Formula, Case, Theory, Remark, all-valley density-of-states mass m_DOS at 300 K [m_e], Effective density of states N_eff at 300 K [×10¹⁹ per cm³], Modelled thermoelectric power at 1 × 10¹⁸ carriers/cm³ and 300 K [μV/K], Modelled peak thermoelectric power factor at 300 K [μW/(cm K²)], High-frequency dielectric constant ε∞, Static relative permittivity
1T-PtS2, mobile electrons, PBEsol on HSE06 bands with spin–orbit coupling, The power factor isn't converged with the carriers' mesh of wavevectors, 1.4, 4.1, -450, 59, 13.8, 14.9